Compound, Space group, Theory, "Unit cell volume (hexagonal axes, 15 atoms) [Å³]", Volume per atom [Å³]
Ni3S2, R32, LAK, 209.6, 13.97